Simulation summary

Zr2Fe2GeSiC (Cm) by DFT (r2SCAN) => unit-cell volume (Z = 2) 200.9 Å³
Sb2Ga2SSe5 (Cm) by PET-MAD-S 1.6+D3(BJ) (machine-learned potential) => unit-cell volume 481.4 Å³, number of formula units Z 2
ordered Hf0.75Zr0.25O2 (P-4m2) by DFT (r2SCAN) => unit-cell volume (12 atoms) 132.3 Å³
ZnBiO2I (P4mm) by DFT-PBE => unit-cell volume (Z = 1) 106.5 Å³, volume per atom 21.30 Å³
rutile FeF2 (P4_2/mnm) by WC => unit-cell volume 71.67 Å³, number of atoms in the cell 6
GdPt4In (F-43m) by DFT-PBEsol => unit-cell volume 431.2 Å³, number of atoms in the cell 24
WTiCdO6 (P312) by PET-OMAD-S+D3(BJ) (machine-learned potential) => unit-cell volume (9 atoms) 105.9 Å³
PbNaCs4NS3 (P-1) by DFT (r2SCAN) => unit-cell volume 720.0 Å³, number of formula units Z 2, volume per atom 36.00 Å³
Sn4Ge6S2Te5Se3 (Pm) by DFT-PBEsol => unit-cell volume 509.7 Å³, number of formula units Z 1
NiCoSi2 (P2_1/m) by hybrid DFT (HSE06) => unit-cell volume (8 atoms) 88.76 Å³
YSc2InN4 (I4/mmm) by DFT (r2SCAN) => unit-cell volume (16 atoms) 202.5 Å³
TlSc3B5 (P-3m1) by DFT (r2SCAN) => unit-cell volume (18 atoms) 222.3 Å³
HfZn4Cd11Te16 (I-42m) by r²SCAN+rVV10 => unit-cell volume 2111 Å³, number of atoms in the cell 64
SrBaLi2AsP (P3m1) by DFT (r2SCAN) => unit-cell volume 148.1 Å³, number of formula units Z 1, volume per atom 24.68 Å³
NbPr3O4Cl6 (P6_3/m) by DFT (r2SCAN) => unit-cell volume 567.0 Å³, number of formula units Z 2, volume per atom 20.25 Å³
SnMgO2 (P4mm) by PBE+D3 => unit-cell volume 69.40 Å³, number of atoms in the cell 4